Computed values

orthorhombic SrAu₂GeS₄ (I222) by HSE => clamped-ion dielectric permittivity ε(∞) 5.88, real part of the refractive index 2.42, optical birefringence 0.270, reflectivity below the band gap 0.173, electronic polarisability 27.9 Å³ per formula unit